At the r2SCAN+D3(BJ) level, a two-dimensional crystal of Mo1 S1 Se3 W1 (space group Pm) (1L nanosheet) shows a formation energy from the elements of -0.68 eV atom⁻¹.
According to r2SCAN+rVV10, K2LiGaSb2 (space group Ibam) has a formation energy from the elements of -0.61 eV atom⁻¹.
At the r2SCAN+rVV10 level, Bi1 P1 S4 (space group P2_1/c) shows a formation energy from the elements of -0.38 eV atom⁻¹.
According to rev-vdW-DF2, indium gallium aluminum arsenide (InGa3AlAs5) (space group R3m) (remark: doubtful: it includes the strain energy of another functional's geometry) has a formation energy from the elements of -0.30 eV atom⁻¹.